DFT results

orthorhombic SrIrGa2 in Cmcm by DFT-r2SCAN => Sr 4d PDOS at EF (states/eV/Sr atom) 0.36, Ir 5d PDOS at EF (states/eV/Ir atom) 0.49, Ga 4s PDOS at EF (states/eV/Ga atom) 0.057, Ga 4p PDOS at EF (states/eV/Ga atom) 0.41
orthorhombic TaIrAl in Cmcm by DFT-r2SCAN => shear modulus 116 GPa, modulus of elasticity in tension 301 GPa
orthorhombic BaPd3In in Imma by DFT-r2SCAN => second-order elastic constant C11 101 GPa, second-order elastic constant C12 39.8 GPa, second-order elastic constant C13 65.5 GPa, second-order elastic constant C22 75.9 GPa, second-order elastic constant C23 47.4 GPa, second-order elastic constant C33 135 GPa
orthorhombic RhBr2Cl in Fddd by r²SCAN+rVV10 => nearest-neighbour bond length d(Rh–Cl) 2.36 angstrom, nearest-neighbour bond length d(Rh–Br) 2.47 angstrom